First-principles data

Within HSE06+D3, Na2SiOS2 [No. 36] is found to have a magnetic moment per formula unit of 0.00 μB.
In3GaO6 [No. 206] was studied in r²SCAN, where its magnetic moment equals 0.00 μB/formula unit.
Within r²SCAN, BaZnS2 [No. 62] is found to have a magnetic moment per formula unit of 0.00 μB.
CdAsP [I212121] was studied in HSE06+D3, where its magnetic moment per formula unit equals 0.00 μB.
cubic strontium difluoride [No. 225] was studied in r²SCAN+U, where its magnetic moment equals 0.00 μB per formula unit.
MnC2O6 [No. 14] was studied in LDA+U, where its magnetic moment equals 3.00 μB/formula unit.
Within LDA, TiCo2Ni [No. 123] is found to have a net magnetic moment of 1.59 μB per formula unit.
Cs2KU2Si4O14 [No. 65] was studied in r²SCAN (remark: the magnetic order is undecided), where its total spin moment equals 3.00 μB/formula unit.
RbMnB3F12 [Cm] was studied in r²SCAN (remark: another spin order may be lower), where its total magnetic moment per formula unit equals 5.00 μ_B.
Within r²SCAN+U, Ti22Ta2O49 [No. 6] is found to have a magnetic moment of 0.00 μB/formula unit.
Within r²SCAN, SrGaO [No. 12] is found to have a total magnetic moment of 0.00 μB per formula unit.
K2GeBr6 [No. 225] was studied in rev-vdW-DF2, where its magnetic moment equals 0.00 μB per formula unit.
Within r²SCAN, LiNbFeSi [No. 216] is found to have a magnetic moment of 0.00 μB per formula unit.
Within optB88-vdW, Ca3MnC4 [No. 12] (remark: another spin order may be lower) is found to have a total spin moment of 1.98 μB per formula unit.
Within r²SCAN+rVV10, RhSnTe [No. 14] is found to have a total spin moment per formula unit of 0.00 μB.
Within LAK, Re2SeTe3 [P3m1] (remark: another spin order may be lower) is found to have a magnetic moment per formula unit of 2.00 μB.
Within r²SCAN, LuOF [F-43m] is found to have a magnetic moment of 0.00 μB per formula unit.
Within r²SCAN, Hf2C [No. 227] is found to have a net moment of 0.00 μB/formula unit.
Within r²SCAN+rVV10, RbOs2O8Br [No. 194] is found to have a net magnetic moment of 0.00 μB/formula unit.
Within HSE06, CaGeO3 (calcium metagermanate) [No. 166] is found to have a net magnetic moment of 0.00 μB per formula unit.
Ti3NbN5 [No. 63] was studied in PBEsol, where its net magnetic moment equals 0.00 μB per formula unit.
Within r²SCAN, Ac3BC2N [No. 10] is found to have a magnetic moment per formula unit of 0.00 μB.
Within r²SCAN, Co5Al [No. 38] (remark: another spin order may be lower) is found to have a total spin moment of 8.47 μB per formula unit.
Within r²SCAN, Bi6IrO12 [No. 2] is found to have a total magnetic moment per formula unit of 0.00 μB.